crystal & space group & functional & HSE06-calculated bulk modulus in the Reuss approximation at T = 300 K [GPa] & HSE06 mean CLTE, 300 K to 1000 K [×10⁻⁶ K⁻¹] & α_L (directional avg., 300 K, HSE06) [×10⁻⁶ K⁻¹] & thermodynamic Grüneisen parameter at 300 K calculated with the HSE06 hybrid functional & constant-pressure heat capacity C_p at 300 K (HSE06) [J/(mol K)] & isochoric temperature derivative of pressure at 300 K from the HSE06 hybrid functional [MPa/K] \\
\hline
Ca2AgTaO6 & P21/m, monoclinic & first-order quasi-harmonic phonons in HSE06 (with r2SCAN's k-mesh correction) & 98.9 & 9.0 & 7.7 & 0.92 & 198 & 2.32 \\